Simulation summary

Formula, Symmetry, Functional, Undoped c-axis Seebeck coefficient at 300 K [μV/K], Undoped c-axis Seebeck coefficient at 600 K [μV/K], Undoped c-axis Seebeck coefficient at 900 K [μV/K]
titanium ruthenium germanide (TiRuGe), Ima2, HSE06 with spin–orbit coupling, 20, 38, 43